First-principles data

rhombohedral BiAlO3, electron transport / PBEsol on HSE06 bands + spin-orbit coupling (remark: The mobility isn't shown to be converged with the carriers' mesh of wavevectors; The power factor isn't converged with the carriers' mesh of wavevectors) / a-axis conductivity mass at 300 K: 0.50 m_0 / conductivity effective mass along the c axis at 300 K: 0.53 m_0